{"compound": "rhombohedral Rb2O6IBr", "space_group": "R3m", "method": "PET-OMat-S+D3(BJ) (machine-learned potential)", "unit cell volume (hexagonal axes) [Å³]": 558.0, "number of formula units Z": 3}
{"compound": "rhombohedral ZnCd5O6", "space_group": "R32", "method": "PET-OMat-S (machine-learned potential)", "unit cell volume (hexagonal axes) [Å³]": 555.1, "number of formula units Z": 3, "volume per atom [Å³]": 15.42}
{"compound": "tetragonal Sc2HfZrIr2Co2", "space_group": "P-4m2", "method": "PET-OMat-S (machine-learned potential)", "unit cell volume [Å³]": 133.7, "number of atoms in the cell": 8}
{"compound": "Ni2P2O7", "space_group": "C2/m", "method": "DFT-r2SCAN", "remark": "not the ground state", "unit cell volume [Å³]": 230.0, "number of atoms in the cell": 22}
{"compound": "rhombohedral HgMgSeTe", "space_group": "R3m", "method": "PBE+D3(BJ)", "unit cell volume (hexagonal axes) [Å³]": 366.3, "number of atoms in the cell": 12}
{"compound": "β-Si3N4", "method": "DFT-r2SCAN", "unit cell volume (14 atoms) [Å³]": 145.5}
{"compound": "HfSn2O6", "space_group": "Pmmm", "method": "DFT-r2SCAN", "unit cell volume [Å³]": 441.4, "number of atoms in the cell": 36}
{"compound": "cubic Cs3NbPo4", "space_group": "I-43m", "method": "DFT-r2SCAN", "unit cell volume (16 atoms) [Å³]": 826.5}
{"compound": "tetragonal InYAl2N4", "space_group": "P-42m", "method": "PET-OMAD-S (machine-learned potential)", "unit cell volume (Z = 1) [Å³]": 106.5}
{"compound": "rock-salt TaC", "space_group": "Fm-3m", "method": "DFT-PBEsol", "unit cell volume [Å³]": 87.53, "number of atoms in the cell": 8}
{"compound": "TaAl", "space_group": "P4/mmm", "method": "DFT-r2SCAN", "unit cell volume [Å³]": 33.16, "number of atoms in the cell": 2, "volume per atom [Å³]": 16.58}
{"compound": "orthorhombic Hf3AlAs", "space_group": "Cmcm", "method": "DFT-r2SCAN", "unit cell volume (Z = 4) [Å³]": 417.0}
{"compound": "rhombohedral Y2Ir3Rh", "space_group": "R-3m", "method": "DFT-PBEsol", "unit cell volume (hexagonal axes, Z = 3) [Å³]": 313.9}
{"compound": "cubic Sr3LaGe4O12", "space_group": "Im-3m", "method": "DFT-r2SCAN", "unit cell volume [Å³]": 459.6, "number of atoms in the cell": 40}
{"compound": "CsBe2AlS4", "space_group": "Ima2", "method": "r2SCAN+rVV10", "unit cell volume (32 atoms) [Å³]": 796.8, "volume per atom [Å³]": 24.90}
{"compound": "orthorhombic EuAu", "space_group": "Cmcm", "method": "DFT-PBEsol", "unit cell volume [Å³]": 205.1, "number of formula units Z": 4, "volume per atom [Å³]": 25.64}
{"compound": "orthorhombic NbNi6Al", "space_group": "Pmm2", "method": "DFT-r2SCAN", "unit cell volume [Å³]": 92.32, "number of formula units Z": 1}
{"compound": "LiIn2PS2", "space_group": "I-4m2", "method": "r2SCAN+rVV10", "unit cell volume [Å³]": 281.0, "number of atoms in the cell": 12}
{"compound": "hexagonal Zr4N2TeSe", "space_group": "P-6m2", "method": "DFT-PBEsol", "unit cell volume [Å³]": 130.5, "number of atoms in the cell": 8}
{"compound": "tetragonal CrRh2Ge", "space_group": "I4/mmm", "method": "MACE-MPA-0 (machine-learned potential)", "unit cell volume (Z = 2) [Å³]": 110.6}
{"compound": "hexagonal CsGdS2", "space_group": "P6_3/mmc", "method": "SOGGA", "unit cell volume (Z = 2) [Å³]": 225.6}
{"compound": "rhombohedral CsTaH6", "space_group": "R-3", "method": "DFT-r2SCAN", "unit cell volume (hexagonal axes, Z = 3) [Å³]": 670.4, "volume per atom [Å³]": 27.93}
{"compound": "hexagonal SrPtGa", "space_group": "P-6m2", "method": "DFT-r2SCAN", "unit cell volume [Å³]": 72.98, "number of formula units Z": 1}
{"compound": "hexagonal Mo4PdP5", "space_group": "P6_3/mmc", "method": "DFT-r2SCAN", "unit cell volume [Å³]": 294.2, "number of formula units Z": 2}
{"compound": "triclinic ZnBiAlSeTe3", "space_group": "P1", "method": "DFT-PBEsol", "unit cell volume [Å³]": 212.3, "number of formula units Z": 1, "volume per atom [Å³]": 30.33}
{"compound": "MgLa2MoO6", "space_group": "R-3", "method": "PET-OMat-S (machine-learned potential)", "unit cell volume (hexagonal axes, Z = 3) [Å³]": 388.9}
{"compound": "orthorhombic Cs2BiBr5", "space_group": "Pnma", "method": "r2SCAN+rVV10", "unit cell volume [Å³]": 1183, "number of atoms in the cell": 32}
{"compound": "rhombohedral Y2PtB3C3Bi", "space_group": "R3", "method": "DFT-r2SCAN", "unit cell volume (hexagonal axes, 30 atoms) [Å³]": 474.0}
{"compound": "rhombohedral SrPdCuZn", "space_group": "R3m", "method": "vdW-DF3-opt2", "unit cell volume (hexagonal axes, Z = 3) [Å³]": 251.0}
{"compound": "triclinic Ga6AsP3N2", "space_group": "P1", "method": "PET-OMat-S (machine-learned potential)", "unit cell volume [Å³]": 211.9, "number of atoms in the cell": 12}
{"compound": "tetragonal LaRuGe", "space_group": "P4/nmm", "method": "DFT-r2SCAN", "unit cell volume (Z = 2) [Å³]": 133.2, "volume per atom [Å³]": 22.20}
{"compound": "CdZn2Se2Te", "space_group": "Cmc21", "method": "PET-OMAD-S+D3(BJ) (machine-learned potential)", "unit cell volume (Z = 4) [Å³]": 600.1, "volume per atom [Å³]": 25.00}